Calculated properties

Calculations on NbRh2Pt6 (C2/m) with r2SCAN yield a unit cell volume (Z = 2) of 272.2 Å³.

With r²SCAN+rVV10, we obtain for Al2GeTe4 (#82) a unit cell volume (14 atoms) of 465.4 Å³.

With PBE, we obtain for gallium antimonate (#152) a cell volume (18 atoms) of 296.2 Å³ and a volume per atom of 16.46 Å³.

Calculations on MoMn4SiC (#36) with r2SCAN yield a volume of the unit cell of 650.2 Å³ and a number of atoms in the cell of 56.

Calculations on Zr2Cu2GeSiAs2 (#115) with PET-MAD-S 1.6 (machine-learned potential) yield a cell volume V of 131.6 Å³ and a number of formula units Z of 1.

Calculations on PaGeS4 (#141) with r2SCAN yield a unit cell volume (Z = 4) of 589.7 Å³.

Calculations on FePd6Au (#225) with r2SCAN yield a cell volume (32 atoms) of 479.7 Å³.

Calculations on Mn5In2Al (I4/mmm) with rVV10 yield a unit-cell volume of 234.1 Å³ and a number of formula units Z of 2.

Calculations on Li2HI (#123) with vdW-DF-cx yield a unit-cell volume of 85.09 Å³ and a number of formula units Z of 1.

Calculations on HfPd (#11) with HSE12s yield a conventional cell volume (Z = 2) of 74.30 Å³.

With PET-OMAD-S (machine-learned potential), we obtain for YZnGa (#44) a cell volume V of 230.5 Å³ and a number of formula units Z of 4.

With PET-MAD-S 1.6 (machine-learned potential), we obtain for chalcopyrite copper aluminum selenide a conventional cell volume (16 atoms) of 346.1 Å³.

With rev-vdW-DF2, we obtain for GeSiC2 (R3m) a unit cell volume (hexagonal axes) of 140.6 Å³ and a number of atoms in the cell of 12.

With PBE, we obtain for MoP (P-6m2) a unit cell volume (2 atoms) of 29.31 Å³.

Calculations on NaTlSe2 (#166) with PBEsol+D3 yield a unit cell volume (hexagonal axes) of 288.3 Å³ and a number of atoms in the cell of 12.

With r2SCAN, we obtain for strontium digallide (#191) a volume of the unit cell (3 atoms) of 76.97 Å³.

Calculations on Cu2PtNiAl4 (#123) with PBEsol yield a cell volume V of 103.3 Å³, a number of atoms in the cell of 8 and a volume per atom of 12.92 Å³.

With r2SCAN, we obtain for RbMg4PAs2 (#123) a cell volume V of 202.9 Å³ and a number of formula units Z of 1.

With r2SCAN, we obtain for CsCu3S3 (#63) a unit-cell volume of 647.4 Å³ and a number of formula units Z of 4.

With PET-OMAD-S (machine-learned potential), we obtain for Sc3Cu2Al (#123) a volume of the unit cell of 104.0 Å³ and a number of atoms in the cell of 6.

With r2SCAN, we obtain for Ti4W5Re3Au3 (#107) a unit cell volume of 476.1 Å³ and a number of atoms in the cell of 30.

With r²SCAN+rVV10, we obtain for TlAgSe (#62) a unit cell volume of 289.9 Å³ and a number of atoms in the cell of 12.

With TM, we obtain for Os3Al (Fm-3m) a unit cell volume of 223.2 Å³, a number of formula units Z of 4 and a volume per atom of 13.95 Å³.

Calculations on Pd2Ag3 (#166) with HSE06 yield a unit cell volume (hexagonal axes) of 246.4 Å³ and a number of formula units Z of 3.

With SCAN+rVV10, we obtain for NaGdRuH6 (#216) a unit cell volume (Z = 4) of 341.2 Å³.

Calculations on Cu4SnSiS6 (#8) with r2SCAN yield a cell volume V of 449.0 Å³ and a number of atoms in the cell of 24.

Calculations on CaTiIr2Ge (#119) with PET-OMat-S (machine-learned potential) yield a unit cell volume (10 atoms) of 188.6 Å³.

With PBE, we obtain for Ga2AlP3 (#156) a cell volume V of 127.1 Å³ and a number of atoms in the cell of 6.

Calculations on Sn4N (#65) with MACE-MPA-0 (machine-learned potential) yield a volume of the conventional unit cell of 234.2 Å³ and a number of atoms in the cell of 10.

With LDA, we obtain for TaNbC2 (#166) a unit cell volume (hexagonal axes) of 129.8 Å³ and a number of atoms in the cell of 12.

With PET-OMat-S (machine-learned potential), we obtain for Mo4Ru2NiAl9 (#99) a cell volume V (16 atoms) of 236.0 Å³.

With MACE-MPA-0 (machine-learned potential), we obtain for HfSn3Se8 (#65) a cell volume V (24 atoms) of 643.3 Å³.